Simulation summary

DFT-r2SCAN run on La₂Mn₃Sn₅ (Ibam, orthorhombic) finished: magnetic moment = 0.00 μB per atom
r²SCAN+U run on Li₅Mn₂Fe₃O₁₀ (P1̄, triclinic) finished: magnetic moment = 0.00 μB per atom
DFT-r2SCAN run on V₆NiGa (Pm3̄, cubic), at the lattice parameters of Mo₆NiGa finished: magnetic moment = 0.46 μB per atom
DFT-r2SCAN run on HfFeIr₄Zn₂ (P4/mmm, tetragonal) finished: magnetic moment = 0.53 μB per atom
DFT-r2SCAN run on InMo₄O₆ (P4/mbm, tetragonal) finished: magnetic moment = 0.00 μB per atom
r²SCAN+U run on Rb₂KUF₆ (P2₁/c, monoclinic) finished: magnetic moment = 0.30 μB per atom
DFT-r2SCAN run on Sc3RuBr4 (Pnma) finished: magnetic moment = 0.00 μB per atom
r²SCAN+rVV10 run on Bi₂GeSe₅ (P2₁/m, monoclinic) finished: magnetic moment = 0.00 μB per atom
DFT-r2SCAN run on WNi₉Sb₂ (P4/mmm, tetragonal) finished: magnetic moment = 0.15 μB per atom
r²SCAN+U run on CaPuGe₂O₇ (C2, monoclinic) finished: magnetic moment = 0.36 μB per atom
DFT-r2SCAN run on Cu₄MnSi₂S₇ (C2, monoclinic) finished: magnetic moment = 0.00 μB per atom
DFT-r2SCAN run on GdNi₄B (P6/mmm, hexagonal) finished: magnetic moment = 1.17 μB per atom; vs observed: saturation moment per atom = 1.17 μB